Simulation summary

Ta<sub>5</sub>Ru<sub>6</sub>Zn intermetallic (space group Cmmm, No. 65) by r²SCAN => field gradient Vzz (Zn) 0.32 ×10²¹ V/m², field gradient's asymmetry (Zn) 0.01, quadrupole coupling size (Zn) 0.954 MHz, highest NQR line (Zn) 0.286 MHz
barium chromium fluoride (BaCrF<sub>4</sub>) (space group I4/mcm, No. 140) by r²SCAN+U => field gradient Vzz (Ba) 5.18 ×10²¹ V/m², field gradient's asymmetry (Ba) 0.00, quadrupole coupling size (Ba) 29.5 MHz, highest NQR line (Ba) 14.8 MHz, field gradient Vzz (Cr) 2.25 ×10²¹ V/m², field gradient's asymmetry (Cr) 0.25
lanthanum nickel aluminum germanide (La<sub>3</sub>NiAl<sub>3</sub>Ge<sub>2</sub>) (space group P-62m, No. 189) by r²SCAN => field gradient Vzz (La) 5.43 ×10²¹ V/m², field gradient's asymmetry (La) 0.43, quadrupole coupling size (La) 27.1 MHz, highest NQR line (La) 5.69 MHz, field gradient Vzz (Ni) 2.64 ×10²¹ V/m², field gradient's asymmetry (Ni) 0.20
K<sub>3</sub>Lu(BO<sub>3</sub>)<sub>2</sub> (space group Pnnm, No. 58) by r²SCAN => field gradient Vzz (Lu) 3.65 ×10²¹ V/m², field gradient's asymmetry (Lu) 0.01, quadrupole coupling size (Lu) 308 MHz, highest NQR line (Lu) 66.1 MHz, field gradient Vzz (B) 2.60 ×10²¹ V/m², field gradient's asymmetry (B) 0.01
RbTl₂UI₈ (space group P1̄, no. 2) by r²SCAN+U => field gradient Vzz (Rb) -3.12 ×10²¹ V/m², field gradient's asymmetry (Rb) 0.66, quadrupole coupling size (Rb) 10.1 MHz, highest NQR line (Rb) 5.39 MHz, field gradient Vzz (Tl) 21.4 ×10²¹ V/m², field gradient's asymmetry (Tl) 0.52
RbC8 (space group Fddd) by r²SCAN => field gradient Vzz (Rb) -7.46 ×10²¹ V/m², field gradient's asymmetry (Rb) 0.03, quadrupole coupling size (Rb) 24.1 MHz, highest NQR line (Rb) 12.1 MHz
calcium aluminum phosphide (Ca<sub>3</sub>AlP<sub>3</sub>) (space group P2<sub>1</sub>/c, No. 14) by r²SCAN => field gradient Vzz (Al) 2.01 ×10²¹ V/m², field gradient's asymmetry (Al) 0.44, quadrupole coupling size (Al) 7.13 MHz, highest NQR line (Al) 2.07 MHz
TmPtGa (space group Pnma) by r²SCAN => field gradient Vzz (Ga) 8.59 ×10²¹ V/m², field gradient's asymmetry (Ga) 0.16, quadrupole coupling size (Ga) 35.5 MHz, highest NQR line (Ga) 17.8 MHz
lanthanum magnesium indium germanide (LaMg<sub>2</sub>InGe) (space group I4mm, No. 107) by r²SCAN => field gradient Vzz (Ge) 7.04 ×10²¹ V/m², field gradient's asymmetry (Ge) 0.00, quadrupole coupling size (Ge) 33.4 MHz, highest NQR line (Ge) 5.56 MHz
calcium gadolinium oxide (Ca<sub>2</sub>GdO<sub>3</sub>) (space group P-3m1, No. 164) by r²SCAN => field gradient Vzz (Ca) -0.14 ×10²¹ V/m², field gradient's asymmetry (Ca) 0.94, quadrupole coupling size (Ca) 0.141 MHz, highest NQR line (Ca) 0.027 MHz, field gradient Vzz (Gd) -3.55 ×10²¹ V/m², field gradient's asymmetry (Gd) 0.18
ScZrCd<sub>6</sub> intermetallic (space group P-6m2, No. 187) by r²SCAN => field gradient Vzz (Sc) 0.80 ×10²¹ V/m², field gradient's asymmetry (Sc) 0.07, quadrupole coupling size (Sc) 4.27 MHz, highest NQR line (Sc) 0.915 MHz, field gradient Vzz (Zr) 4.84 ×10²¹ V/m², field gradient's asymmetry (Zr) 0.03
Ti<sub>2</sub>Pd<sub>3</sub>In intermetallic (space group P-3m1, No. 164) by r²SCAN => field gradient Vzz (In) -0.93 ×10²¹ V/m², field gradient's asymmetry (In) 0.00, quadrupole coupling size (In) 17.3 MHz, highest NQR line (In) 2.89 MHz